r²SCAN run on La2TiRh3P4 [P-4m2] finished: modulus of the titanium nuclear quadrupole coupling e²Qq/h = 10.2 MHz, Ti NQR frequency ν_NQR (highest line) = 2.18 MHz
r²SCAN+rVV10 run on Ba2AuS [Pmmn] finished: ħω_p = 2.52 eV, v_F,rms = 4.04 ×10⁵ m/s, λ × ρ_0 = 32.4 ×10⁻¹⁶ Ω m², minimum plasma frequency = 1.51 eV, maximum plasma frequency = 3.55 eV, ρλ product along the best axis = 17.0 ×10⁻¹⁶ Ω m²
r²SCAN+U run on rhombohedral CuScO2, temperature: 300 finished: largest principal value of the r2SCAN+U BTE lattice thermal conductivity tensor at 300 K = 32.29 W/m-K, average lattice thermal conductivity of the isotopically pure crystal at 300 K (BTE, r2SCAN+U) = 25.01 W/m-K, Γ_4ph/Γ_total of heat-carrying phonons at 300 K (r2SCAN+U, BTE) = 18.3 %, thermal-conductivity-weighted median phonon mean free path Λ_50 at 300 K (Boltzmann transport, r2SCAN with Hubbard U) = 64.3 nm, lattice thermal conductivity along the a axis at 300 K from the Boltzmann transport equation with r2SCAN+U = 20.63 W/m-K, b-axis κ_L at 300 K from the phonon BTE with r2SCAN+U = 20.63 W/m-K
r²SCAN+U run on Ni3GeO5 [R-3m] finished: formation energy with respect to competing phases = 1 meV per atom
r²SCAN run on FeNi3 [Pmmn] finished: bulk modulus = 210 GPa
r²SCAN run on CaY2Pt3 [P4/mmm] finished: ΔE_f = -1.19 eV atom⁻¹
LAK run on Mg2Pd4Pt2B [I4/mmm] (remark: doubtful: it includes the strain energy of another functional's geometry) finished: ΔH_mix relative to Mg2Pt6B (Fm-3m) and Mg2Pd6B (Fm-3m) = -26.57 meV per atom
GGA-PBEsol run on TiFe3C [Pm-3m] finished: bulk modulus = 284 GPa
r²SCAN+U+rVV10 run on Cs3VCl7 [P4/mbm] finished: onset of opposite-spin states below the top of the valence band = 0.02 eV, conduction band edge splitting ΔE_c between spin channels = 0.85 eV
r²SCAN run on Ca2Pd4Bi3 [Cmce] finished: Ca 3d PDOS at E_F (states/eV/Ca atom) = 0.17, Pd 4d PDOS at E_F (states/eV/Pd atom) = 0.21, Bi 6s PDOS at E_F (states/eV/Bi atom) = 0.048, Bi 6p PDOS at E_F (states/eV/Bi atom) = 0.41
r²SCAN run on Ag2ZnSiO4 [Pc] finished: magnetic moment = 0.00 μB/atom
r²SCAN+rVV10 run on C16H20Cl2CuN4O10 [P-1] finished: modulus of the chlorine nuclear quadrupole coupling e²Qq/h = 1.14 MHz, Cl NQR frequency ν_NQR (highest line) = 0.620 MHz
r²SCAN+U run on SrNi2(AsO4)2·2H2O [C2/m] finished: calculated density = 4.41 g/cm^3
r²SCAN+rVV10 run on KTlReBr6 [P-31c] finished: modulus of the bromine nuclear quadrupole coupling e²Qq/h = 253 MHz, Br NQR frequency ν_NQR (highest line) = 127 MHz
r²SCAN run on Zr5FeRh2 [Pbam] finished: Zr 4d PDOS at E_F (states/eV/Zr atom) = 0.76, Fe 3d PDOS at E_F (states/eV/Fe atom) = 0.21, Rh 4d PDOS at E_F (states/eV/Rh atom) = 0.27
r²SCAN+rVV10 run on Pt(001) on MgWO4(010) (wolframite structure) (remark: this method failed a lab check: a work of adhesion's change between two substrates) finished: work of separation W_sep = 0.750 J/m2, adhesion work (no more than twice the surface energy of the metal) = 0.751 J/m2, wetting angle = 134 deg
HSE run on Cs2TlCl3 [Immm], +1.5% biaxial strain in the (001) plane, other dimensions held (remark: without LO-TO splitting) finished: highest optical phonon frequency at Γ = 117 1/cm
r²SCAN+U and HSE06 run on NiTiO3 [R3c] finished: ε_∞ = 5.19, ionic dielectric constant = 16.4, index of refraction = 2.28, optical anisotropy Δn = 0.136, normal-incidence reflectance below the band gap = 0.152, α_el = 7.03 Å³ per formula unit
HSE run on MgCd2S2Se [Imm2] finished: calculated lowest direct bandgap = 2.422 eV
perturbation theory (r²SCAN) run on Mg2ZnS3 [Cmc21], temperature: 600, bands: hse06, carriers: holes, doping: 19 finished: AMSET input high-frequency relative permittivity = 4.2
r²SCAN+rVV10 with HSE06 band edges run on Bi2O2Se [C2/c], F on Se's site finished: (+/0) thermodynamic transition level above the valence band edge = 1.61 eV, (+/0) thermodynamic transition level below the conduction band edge = 0.00 eV
PET-OMat-S (machine-learned potential) run on LaYCu2 [P4/mmm] finished: volume per atom = 22.6 A^3/atom
r²SCAN run on V2Fe3Pt3 [Pmmm] finished: d_NN(Fe–Pt) = 2.63 Å, d_NN(V–Fe) = 2.63 Å
HSE run on LuMoO4 [C2/c], (11-1) surface, ending in half a plane of O over Mo, from the bulk band edges finished: surface electron affinity (EA) = 5.61 eV